MnRhBi (F-43m) by SevenNet-l3i5 (machine-learned potential) => unit cell volume 244.3 Å³, number of atoms in the cell 12
NbW$_{2}$CrP$_{2}$ (#99) by PET-OMat-S (machine-learned potential) => unit cell volume (6 atoms) 87.17 Å³, volume per atom 14.53 Å³
Zn$_{2}$InPN$_{4}$ (#82) by r2SCAN+rVV10 => unit cell volume 183.6 Å³, number of atoms in the cell 16, volume per atom 11.47 Å³
Ta$_{2}$MoRu$_{3}$Si$_{3}$ (#38) by BLYP => unit cell volume 275.6 Å³, number of atoms in the cell 18
TaRu$_{5}$ (#38) by GGA-PBEsol => unit cell volume (Z = 2) 168.1 Å³
KSb4O6I (P6/mmm) by r2SCAN+rVV10 => unit cell volume (Z = 1) 266.3 Å³
PbCd$_{4}$S$_{3}$Te$_{2}$ (#139) by MACE-MPA-0 (machine-learned potential) => unit cell volume (Z = 2) 517.9 Å³
Pb$_{4}$SeTe$_{3}$ (#123) by PET-OMat-S (machine-learned potential) => unit cell volume (8 atoms) 273.3 Å³, volume per atom 34.16 Å³
NaYTe$_{4}$O$_{10}$ (#133) by r2SCAN0 => unit cell volume (Z = 4) 1065 Å³, volume per atom 16.64 Å³
Ca$_{3}$SeC$_{3}$ (#187) by MACE-MPA-0 (machine-learned potential) => unit cell volume (Z = 1) 133.6 Å³
CaMg$_{28}$Cr$_{2}$SnO$_{32}$ (#42) by HSE06 hybrid DFT => unit cell volume (256 atoms) 2516 Å³
NaSr2SiCl (P4mm) by PET-MAD-S 1.6 (machine-learned potential) => unit cell volume (Z = 1) 211.3 Å³
Ba$_{2}$Sr$_{2}$SO$_{3}$ (#139) by SG4 => unit cell volume 354.8 Å³, number of atoms in the cell 16, volume per atom 22.18 Å³
LiEuBi (#62) by r2SCAN meta-GGA => unit cell volume 331.8 Å³, number of formula units Z 4
LiAg$_{2}$SbS$_{4}$ (#82) by r2SCAN+rVV10 => unit cell volume (Z = 2) 365.4 Å³
Hf$_{4}$AlC$_{2}$Se (#187) by SG4 => unit cell volume (8 atoms) 126.8 Å³
HfMo$_{2}$SiC$_{4}$ (#156) by r2SCAN+SOC => unit cell volume (Z = 1) 103.3 Å³
α-lead fluoride (#62) by rev-vdW-DF2 => unit cell volume (12 atoms) 192.9 Å³, volume per atom 16.08 Å³
CaMg$_{3}$C$_{8}$ (#71) by r2SCAN meta-GGA => unit cell volume 334.2 Å³, number of atoms in the cell 24, volume per atom 13.93 Å³
Cs$_{3}$Ga$_{2}$BTe$_{2}$S$_{4}$ (#15) by r2SCAN+rVV10 => unit cell volume (48 atoms) 1561 Å³, volume per atom 32.53 Å³
Ta$_{2}$Nb$_{2}$CN (#156) by r2SCAN meta-GGA => unit cell volume (Z = 1) 82.37 Å³, volume per atom 13.73 Å³
TiSiC$_{2}$ (#115) by GGA-PBEsol => unit cell volume 46.48 Å³, number of atoms in the cell 4, volume per atom 11.62 Å³
rhenium trichloride (#166) by vdW-DF2 => unit cell volume (hexagonal axes, Z = 18) 1979 Å³
ScIrGa (#62) by r2SCAN meta-GGA => unit cell volume (12 atoms) 203.3 Å³
CaSnF6 (R-3) by r2SCAN meta-GGA => unit cell volume (hexagonal axes, Z = 3) 413.8 Å³, volume per atom 17.24 Å³
Mg$_{2}$Cd (#15) by DFT-LDA => unit cell volume 241.5 Å³, number of atoms in the cell 12, volume per atom 20.13 Å³
AuVCl$_{6}$ (#2) by r2SCAN+U+rVV10 => unit cell volume 869.4 Å³, number of atoms in the cell 32
Pd3Au2 (P21/m) by r2SCAN meta-GGA => unit cell volume 160.0 Å³, number of formula units Z 2
HfAuSn (#216) by r2SCAN meta-GGA => unit cell volume 270.1 Å³, number of formula units Z 4, volume per atom 22.51 Å³
Cs$_{2}$Y$_{2}$Hg$_{2}$Se$_{3}$S$_{3}$ (#8) by vdW-DF-cx => unit cell volume 702.0 Å³, number of formula units Z 2
Ge$_{3}$As$_{2}$Se$_{3}$ (#1) by r2SCAN+rVV10 => unit cell volume 619.0 Å³, number of formula units Z 3, volume per atom 25.79 Å³
BaPt$_{2}$Cu$_{2}$ (#139) by AM05 => unit cell volume 192.8 Å³, number of formula units Z 2, volume per atom 19.28 Å³